[PBE] Ni₂GeSi in P2₁/m: cell volume = 103.9 Å³, number of formula units Z = 2
[PET-OMAD-S (machine-learned potential)] NaLuSeS in P2/m: unit cell volume = 182.3 Å³, number of formula units Z = 2
[HISS] Au₂ZnGeTe₄ in I4̄: unit cell volume (Z = 2) = 470.5 Å³
[OFR2] Ta3Se in Pm-3n: conventional cell volume (Z = 2) = 135.9 Å³
[r²SCAN] Na2Rh2US6 in C2/m: cell volume V (22 atoms) = 451.7 Å³, volume per atom = 20.53 Å³
[r²SCAN] BaFeCuH₆ in F4̄3m: unit cell volume = 405.4 Å³, number of formula units Z = 4, volume per atom = 11.26 Å³
[r2SCAN+rVV10] Au₂SiS₃ in Fmmm: unit cell volume = 1362 Å³, number of atoms in the cell = 48
[PET-OMat-S (machine-learned potential)] chalcopyrite magnesium germanium diarsenide: cell volume V (Z = 4) = 409.5 Å³, volume per atom = 25.59 Å³
[rigid-ion Morse (force field)] SnSiO4 in P21/c: conventional cell volume = 114.1 Å³, number of atoms in the cell = 12, volume per atom = 9.511 Å³
[PET-OMAD-S (machine-learned potential)] In6AlN5Sb2 in R3m: unit cell volume (hexagonal axes) = 788.0 Å³, number of formula units Z = 3
[r2SCAN+rVV10] ZnSnS in P2₁: unit cell volume (78 atoms) = 1885 Å³
[r2SCAN+rVV10] LiGa₂SnSb in R3m: unit-cell volume (hexagonal axes) = 363.8 Å³, number of formula units Z = 3
[HSEsol] Zr₂VRe in R3̄m: volume of the unit cell (hexagonal axes) = 215.7 Å³, number of atoms in the cell = 12, volume per atom = 17.97 Å³
[PBEsol] Pb₃HgSnS₅ in I4mm: unit cell volume (Z = 2) = 487.5 Å³, volume per atom = 24.38 Å³
[WC] cubic perovskite caesium lead fluoride: conventional cell volume (Z = 1) = 113.3 Å³
[HSE06+D3] CHN₅O₃ in Cc: unit cell volume (Z = 4) = 453.9 Å³
[PET-OMat-S (machine-learned potential)] beta-barium metaborate: unit cell volume (hexagonal axes) = 1815 Å³, number of atoms in the cell = 126
[PBEsol] Co₅Cu₇ in Cmmm: cell volume (Z = 2) = 262.2 Å³, volume per atom = 10.93 Å³
[PBE] LiFeSn4 in I4/mcm: cell volume (24 atoms) = 499.2 Å³
[PBEsol] Zr2SiGe in Pmn21: cell volume V = 142.4 Å³, number of formula units Z = 2, volume per atom = 17.79 Å³
[PBEsol] HfWRuC in P6̄m2: volume of the conventional unit cell = 108.5 Å³, number of atoms in the cell = 8, volume per atom = 13.56 Å³
[PET-OMAD-S (machine-learned potential)] NaYS2 in R-3m: volume of the conventional unit cell (hexagonal axes, Z = 3) = 265.1 Å³, volume per atom = 22.09 Å³
[r²SCAN] LiSrAmTeO6 in Pc: unit-cell volume (20 atoms) = 248.6 Å³
[PBEsol] CsRbIn2Br3F3 in R3m: unit-cell volume (hexagonal axes, Z = 3) = 828.4 Å³